Calculated properties

Q: What does r2SCAN shifted to the HSE06 gap give for double perovskite NaLa$_{2}$OsO$_{6}$?
A: The RI (long-wavelength limit) is 2.15, the clamped-ion dielectric permittivity ε(∞) is 4.61, the real part of the complex refractive index at 589 nm is 2.23, the birefringence in the long-wavelength limit is 0.072, the birefringence value (Δn) at λ = 589 nm is 0.108 and the threshold energy for direct absorption of 1 per micrometer is 2.79 eV.